Computed values

According to DFT-PBEsol, hexagonal cadmium telluride has a conventional cell volume of 137.8 Å³, a number of formula units Z of 2 and a volume per atom of 34.44 Å³.

According to MS1, BaCuZn2 (R3m) has a unit cell volume (hexagonal axes, 12 atoms) of 282.7 Å³ and a volume per atom of 23.56 Å³.

According to DFT (r2SCAN), hexagonal YZr₃N₄ (No. 194) has a unit cell volume of 201.4 Å³, a number of formula units Z of 2 and a volume per atom of 12.59 Å³.

According to rVV10, chlorothiazide form I (C₇H₆ClN₃O₄S₂) (remark: doubtful: the cell isn't fully relaxed) has a unit cell volume (Z = 1) of 259.8 Å³.

According to DFT-PBEsol, rhombohedral K₄NaCuSb₂ (No. 166) has a unit cell volume (hexagonal axes, 24 atoms) of 815.0 Å³ and a volume per atom of 33.96 Å³.

At the PBE+U level, LuNi2O4 (C2/m) shows a conventional cell volume of 167.9 Å³ and a number of atoms in the cell of 14.

At the r2SCAN+rVV10 level, monoclinic NbSe₂Cl₂ (No. 12) shows a unit cell volume (20 atoms) of 467.6 Å³ and a volume per atom of 23.38 Å³.

According to PET-OMat-S (machine-learned potential), monoclinic Zr₃Pt₂Si₄ (No. 12) has a unit cell volume (18 atoms) of 303.6 Å³.